{"compound": "orthorhombic Ir2Si", "space_group": "Pnma, orthorhombic", "method": "HSE06", "volume of the unit cell (12 atoms) [Å³]": 159.3}
{"compound": "tetragonal ordered SnTe0.5Se0.5", "space_group": "P4/mmm, tetragonal", "method": "PBE", "volume of the unit cell (4 atoms) [Å³]": 121.3}